First-principles data

When ReThRbN4 [P2_1/m] is calculated with r2SCAN shifted to the HSE06 gap, the long-wavelength refractive index is 2.23, the electronic part of the relative permittivity (εel) is 4.97, the RI at 589 nm is 2.34, the static electronic birefringence is 0.314, the 589 nm birefringence is 0.385 and the Abbe's number is 14.
When V3Bi2K3O12 [C2/c] is calculated with r2SCAN shifted to the HSE06 gap + SOC, the long-wavelength refractive index is 2.02, the electronic part of the relative permittivity (εel) is 4.08, the RI at 589 nm is 2.09, the static electronic birefringence is 0.039, the 589 nm birefringence is 0.044 and the Abbe's number is 20.
We ran r2SCAN shifted to the HSE06 gap on Nb4CaO11 [P6_322] and found that its long-wavelength refractive index is 2.23, its electronic part of the relative permittivity (εel) is 4.98, its RI at 589 nm is 2.31, its static electronic birefringence is 0.074, its 589 nm birefringence is 0.085 and its Abbe's number is 21.
When Sn2GaRbF8 [P-1] is calculated with r2SCAN+rVV10 shifted to the HSE06 gap, the long-wavelength refractive index is 1.67, the electronic part of the relative permittivity (εel) is 2.80, the RI at 589 nm is 1.71, the static electronic birefringence is 0.057, the 589 nm birefringence is 0.068 and the Abbe's number is 30.
We ran r2SCAN shifted to the HSE06 gap on Ag2Bi2O2SeS [P4mm] and found that its long-wavelength refractive index is 3.08, its electronic part of the relative permittivity (εel) is 9.46, its RI at 589 nm is 3.56, its static electronic birefringence is 0.112, its 589 nm birefringence is 0.163 and its photon energy hν at the 1 per micron onset of direct absorption is 1.56 eV.
When InPbI2Cl [Cmcm] is calculated with r2SCAN shifted to the HSE06 gap + SOC, the long-wavelength refractive index is 2.55, the electronic part of the relative permittivity (εel) is 6.53, the RI at 589 nm is 2.98, the static electronic birefringence is 0.277, the 589 nm birefringence is 0.534 and the photon energy hν at the 1 per micron onset of direct absorption is 2.12 eV.
We ran r2SCAN+U shifted to the HSE06 gap on MoTaMg2O6 [P2_1/m] and found that its long-wavelength refractive index is 2.19, its electronic part of the relative permittivity (εel) is 4.78, its RI at 589 nm is 2.30, its static electronic birefringence is 0.122, its 589 nm birefringence is 0.191 and its photon energy hν at the 1 per micron onset of direct absorption is 2.83 eV.
When KCoFe2Cl8 [P1] is calculated with r2SCAN+U+rVV10 shifted to the HSE06 gap, the long-wavelength refractive index is 1.85, the electronic part of the relative permittivity (εel) is 3.41, the RI at 589 nm is 1.91, the static electronic birefringence is 0.037, the 589 nm birefringence is 0.025 and the photon energy hν at the 1 per micron onset of direct absorption is 1.46 eV.
When UO2At [Cmcm] is calculated with r2SCAN+rVV10 shifted to the HSE06 gap, the long-wavelength refractive index is 2.58, the electronic part of the relative permittivity (εel) is 6.66, the RI at 589 nm is 3.14, the static electronic birefringence is 0.496, the 589 nm birefringence is 1.243 and the photon energy hν at the 1 per micron onset of direct absorption is 1.74 eV.
We ran r2SCAN+U+rVV10 shifted to the HSE06 gap on Mn3F8 [Cc] and found that its long-wavelength refractive index is 1.58, its electronic part of the relative permittivity (εel) is 2.49, its RI at 589 nm is 1.61, its static electronic birefringence is 0.164, its 589 nm birefringence is 0.194 and its Abbe's number is 18.
When Bi2YbO4Br [P4/mmm] is calculated with r2SCAN shifted to the HSE06 gap, the long-wavelength refractive index is 2.19, the electronic part of the relative permittivity (εel) is 4.77, the RI at 589 nm is 2.25, the static electronic birefringence is 0.081, the 589 nm birefringence is 0.088 and the photon energy hν at the 1 per micron onset of direct absorption is 3.43 eV.
When GaAg2SbS4 [Pmn2_1] is calculated with r2SCAN shifted to the HSE06 gap, the long-wavelength refractive index is 2.72, the electronic part of the relative permittivity (εel) is 7.41, the RI at 589 nm is 3.07, the static electronic birefringence is 0.545, the 589 nm birefringence is 0.904 and the photon energy hν at the 1 per micron onset of direct absorption is 2.47 eV.
When C17H18O4 [Cc] is calculated with r2SCAN+rVV10 shifted to the HSE06 gap, the long-wavelength refractive index is 1.78, the electronic part of the relative permittivity (εel) is 3.18, the RI at 589 nm is 1.86, the static electronic birefringence is 0.234, the 589 nm birefringence is 0.297 and the Abbe's number is 12.
When In2CdSiAs4 [I-42m] is calculated with r2SCAN+rVV10 shifted to the HSE06 gap, the long-wavelength refractive index is 3.33, the electronic part of the relative permittivity (εel) is 11.1, the RI at 589 nm is 3.99, the static electronic birefringence is 0.001, the 589 nm birefringence is 0.092 and the photon energy hν at the 1 per micron onset of direct absorption is 1.09 eV.
We ran r2SCAN+rVV10 shifted to the HSE06 gap on C5H5AgN2O2 [P2_1/c] and found that its long-wavelength refractive index is 1.78, its electronic part of the relative permittivity (εel) is 3.18, its RI at 589 nm is 1.81, its static electronic birefringence is 0.204, its 589 nm birefringence is 0.216 and its Abbe's number is 37.
We ran r2SCAN+rVV10 shifted to the HSE06 gap on AuCs4SF [I4mm] and found that its long-wavelength refractive index is 1.94, its electronic part of the relative permittivity (εel) is 3.76, its RI at 589 nm is 2.07, its static electronic birefringence is 0.022, its 589 nm birefringence is 0.039 and its photon energy hν at the 1 per micron onset of direct absorption is 2.55 eV.